DFT results

HSE06 + spin-orbit coupling predicts that ordered PtTe$_{0.5}$Se$_{1.5}$ in C2/m has a relaxation-time-normalized electrical conductivity of the undoped crystal at 300 K of 0.011 ×10¹⁸ per Ω m s, a relaxation-time-normalized electrical conductivity of the undoped crystal at 600 K of 0.52 ×10¹⁸ per Ω m s and a relaxation-time-normalized electrical conductivity of the undoped crystal at 900 K of 2.4 ×10¹⁸ per Ω m s.

r2SCAN+rVV10 predicts that Sn$_{4}$BiSb$_{3}$ in Pm-3m has a CIELAB lightness L* of 95, a CIELAB a* (+ red, − green) of 0.00, a yellowness (b*) of -1 and a C* value in CIELAB color space of 1.

r²SCAN gives La8Ti in I4/mmm a La–La nearest-neighbor distance of 3.53 Å and a NN La–Ti separation of 3.57 Å.

r²SCAN gives SrY$_{3}$In$_{2}$ in Pmc2$_{1}$ a NN Y–In separation of 3.09 Å and a Sr–Sr nearest-neighbor distance of 3.51 Å.

r²SCAN gives SrPd$_{2}$CuGa$_{4}$ in R-3m an electric field gradient V$_{zz}$ at Sr of 0.85 ×10²¹ V/m², an EFG asymmetry (Sr) of 0.00, an absolute value of eQV_zz/h at the strontium nucleus of 6.26 MHz, a maximum strontium nuclear quadrupole resonance (NQR) frequency of 1.04 MHz, an electric field gradient V$_{zz}$ at Pd of 1.61 ×10²¹ V/m² and an EFG asymmetry (Pd) of 0.00.

r²SCAN gives Tm$_{3}$Ir$_{4}$Ge$_{13}$ in Pm-3n a g(E$_{F}$) of 0.33 per eV per atom.

LC-ωPBE predicts that ordered Ge$_{0.4}$Sn$_{0.6}$ in R3m (biaxially strained by +4.5% in the (0001) plane) has a theoretical band gap of 2.96 eV.

r²SCAN predicts that Sc2Cu4Be3 in Fmmm has an absorption cross section per particle volume (C$_{abs}$/V) for a small sphere immersed in water, 400 to 700 nm of 20 μm²/μm³ and an absorption cross section per particle volume (C$_{abs}$/V) for a small sphere immersed in water, 700 to 1350 nm of 6.0 μm²/μm³.

r²SCAN predicts that CaVGe3 in P63/mmc has an electric field gradient V$_{zz}$ at Ca of 0.44 ×10²¹ V/m², an EFG asymmetry (Ca) of 0.08, an absolute value of eQV_zz/h at the calcium nucleus of 0.434 MHz, a maximum calcium nuclear quadrupole resonance (NQR) frequency of 0.093 MHz, an electric field gradient V$_{zz}$ at V of -3.14 ×10²¹ V/m² and an EFG asymmetry (V) of 0.05.

strained cells' levels (r2SCAN, without spin-orbit coupling) predicts that SrAgTeF in P4/nmm has a hole deformation potential Ξ$_{h}$ of 2.4 eV.

PBEsol predicts that TiMoRu2 in P4/mmm (-0.8% biaxial strain in the (100) plane) (remark: doubtful: the average over energy may be far from the value at the Fermi level itself, and can even change the other way) has a D(E) averaged from about 0.2 eV below to about 0.2 eV above E$_{F}$ of 0.745 states/eV per atom.

r²SCAN gives ordered PbZr$_{0.5}$Ti$_{0.5}$O$_{3}$ in R3 an electron band mass of 4.10 mₑ.

r2SCAN+rVV10 with HSE06 band edges gives Se$_{Cd}$ in ordered Mg$_{0.2}$Cd$_{0.8}$Se in I-4 an unpaired-electron count n$_{unp}$ at a net charge of +2 of 0.00, an unpaired-electron count n$_{unp}$ at a net charge of +1 of 1, an unpaired-electron count n$_{unp}$ at a net charge of 0 of 0.00, an unpaired-electron count n$_{unp}$ at a net charge of -1 of 1 and an unpaired-electron count n$_{unp}$ at a net charge of -2 of 0.00.

r2SCAN+rVV10 gives TiCuBi in Pmma a saturation magnetic polarisation J$_{s}$ of 0.14 T and a spin polarization ratio at the Fermi level of 8 %.

r²SCAN gives the (111) surface of Ba$_{2}$AlGe$_{2}$ in C2/m a surface energy σ of 0.17 J/m^2.

SevenNet-0 (machine-learned potential) gives BaLuB$_{2}$O$_{6}$ in R-3 a modulus of rigidity (Hill average) of 24.94 GPa, a Hill-averaged Young's modulus of 66.69 GPa, a second-order elastic constant C$_{11}$ of 135.5 GPa, a second-order elastic constant C$_{12}$ of 61.12 GPa, a second-order elastic constant C$_{13}$ of 49.55 GPa and a second-order elastic constant C$_{33}$ of 68.39 GPa.

r2SCAN+U predicts that Y$_{4}$Ni$_{3}$FeO$_{12}$ in P-1 has a magnetization M of 0.40 Bohr magnetons per atom.

r²SCAN predicts that Y2ZnS4 in Pnma (at 600 K) has a phononic part of the thermal conductivity of 2.2 W/(m·K), a κ$_{lat}$ without phonon-isotope scattering of 2.2 W/(m·K), a polycrystalline lattice thermal conductivity (100 nm grain size) of 1.5 W/(m·K), a phononic thermal diffusivity of 1.3 mm²/s, a heat capacity at constant volume (C$_{v}$) of 1.69 MJ/(m³ K) and an anharmonic linewidth/frequency (heat-capacity-weighted, %) of 4.2.

r²SCAN predicts that CaLa$_{3}$GaSi$_{3}$ in Pmm2 has an average QTAIM atomic volume of Ca of 15.5 Å3, an average QTAIM atomic volume of La of 25.8 Å3, an average QTAIM atomic volume of Ga of 31.0 Å3 and an average QTAIM atomic volume of Si of 28.0 Å3.

r2SCAN+U gives Ba$_{2}$Mn$_{3}$(SeO$_{3}$)$_{6}$ in P2$_{1}$/c an E$_{hull}$ of 0.0 meV atom⁻¹ and a volumetric mass density of 4.50 g/cm³.

r²SCAN predicts that K$_{3}$MoO$_{4}$F in Pnma has an E$_{hull}$ of 0.0 meV atom⁻¹, a cohesive energy of 4.70 eV atom⁻¹ and a volumetric mass density of 2.78 g/cm³.

PBE0 predicts that Fe$_{2}$B$_{2}$O$_{5}$ in P-1 has a ΔH$_{f}$ of -2.13 eV atom⁻¹.

r2SCAN + spin-orbit coupling predicts that electrons in ReO2F3 in P21/c (remark: The electrons are so heavy that they may hop rather than move in bands, which the calculation assumes) has a Seebeck coefficient (1e+18 cm⁻³ doping, 900 K) of -878 μV K⁻¹, a Seebeck coefficient (1e+19 cm⁻³ doping, 900 K) of -679 μV K⁻¹, a Seebeck coefficient (1e+20 cm⁻³ doping, 900 K) of -481 μV K⁻¹ and a Seebeck coefficient (1e+21 cm⁻³ doping, 900 K) of -282 μV K⁻¹.

r2SCAN+rVV10 predicts that Sn(100) on a TaN-terminated Ta$_{2}$N(10−11) substrate has an interfacial work of separation of 1.88 J/m^2, a metal–substrate work of adhesion W$_{a}$ (not exceeding 2σ_metal) of 1.19 J/m^2, a wetting angle of 0 ° and an interface distance d$_{int}$ of 2.08 Å.

r2SCAN+rVV10 gives Tl$_{3}$Nd$_{2}$DySe$_{6}$ in C2/m an n-type DOS effective mass of 2.7 mₑ, an effective density of states at the conduction band edge at 300 K of 1.1e+20 per cm³, an energy of the next conduction band above the lowest one of 0.17 eV, a hole effective mass m$_{p}$* of 0.28 mₑ, a valence band DOS mass of 0.29 mₑ and a valence-band effective DOS at 300 K of 4e+18 per cm³.

r2SCAN+rVV10 gives K4NaCe3S8 in R-3m a volume of 26.8 Å³ per atom.

r2SCAN+D3(BJ) predicts that K2NaGaH6 in Fm-3m has a theoretical band gap of 1.60 eV.

HSE06, of the electrons alone, at long wavelengths predicts that Ti2PoO6 in C2/c has a birefringence of 0.122 and an optical index n of 2.415.

r²SCAN gives a substitutionally disordered alloy of ZrZn$_{1.5}$V$_{0.5}$ in Fd-3m an average NN distance d(Zn–Zn) of 2.61 Å, an average Zn–V nearest-neighbor distance of 2.64 Å and an average NN distance d(V–V) of 2.49 Å.

LDA gives Hf$_{8}$SbTe$_{7}$Se$_{32}$ in C2/m a volumetric mass density of 6.93 g/cm³, an energy above the convex hull of competing phases of 63 meV atom⁻¹ and a total DOS at the Fermi energy of 0.17 per eV per atom.

r2SCAN+rVV10 shifted to the HSE06 gap gives AgIn$_{3}$Se$_{5}$ in P1 a RI (λ = 589 nm, close to the ac-plane normal) of 2.95, a n (λ = 589 nm, E at 26° to a) of 2.96 and a refractive index at 589 nm at 3° to the c axis of 3.02.

r2SCAN+rVV10 predicts that BaFeP in P4/nmm has a maximum spin moment within an atomic sphere of 2.46 μB.